Calculated properties

With DFT-HSE06, we obtain for rhombohedral Ba2NBr (R3m, #160) a computed smallest direct band-gap energy E_g,dir of 2.26 eV and a computed fundamental gap including spin–orbit effects of 2.24 eV.
With DFT-HSE06, we obtain for monoclinic Ce2NiF10·8H2O (P2_1/c, #14) a largest magnitude of the magnetisation integrated over one Ni-centred atomic sphere of 1.75 μB.